Calculated properties

Task: estimate the DFT-r2SCAN result for orthorhombic La2HfSe5 (lanthanum hafnium selenide) in Pnma, #62.
Answer: mean longitudinal polar phonon 23 meV

Task: estimate the DFT-r2SCAN result for monoclinic Hg2WO4 (mercury tungsten oxide) in C2/c, #15.
Answer: mean longitudinal polar phonon 40 meV